DFT results

Li8PtO6 [R-3] by DFT (PBEsol) => mean electron mass 2.99 electron masses
rhombohedral AlBP2 [R3m, No. 160], +1.6% uniaxial deformation along [0001], cell otherwise fixed by TPSS => theoretical smallest direct gap 1.643 eV
rhombohedral Li2MgMnF6 [R3, No. 146] by DFT (PBE) => volume 11.0 Å³ per atom
Cs5AuSn4 [I-4] by hybrid DFT (HSE06) => theoretical least direct gap 1.13 eV
tetragonal PrAuSb2 [P4/nmm, No. 129] by r2SCAN+rVV10 => volume 25.5 Å³ per atom
orthorhombic CuAsTe [Pnma, No. 62] by DFT (r2SCAN) => volume 24.7 Å³ per atom
orthorhombic TiVH3 [Cmmm, No. 65] by DFT (r2SCAN) => density 4.34 g/cm³, energy above competing phases 70 meV/atom, cohesive energy 3.63 eV/atom, states at Fermi level 0.09 per eV per atom
rhombohedral HgZnSeTe [R3m, No. 160] by Stillinger-Weber (force field) => lowest optical phonon at the zone centre (negative if imaginary) 57.66 cm⁻¹